First-principles data

* Hg3CdS4 (Pmn21), N_S defect, on the 2a site, fractional coordinates 0, 0.83, 0.13: r2SCAN+rVV10 with HSE06 band edges unpaired electron count at charge +3 2, unpaired electron count at charge -1 0.00
* hexagonal CrSi2, Va_Cr defect: r2SCAN with HSE06 band edges unpaired electron count at charge -3 1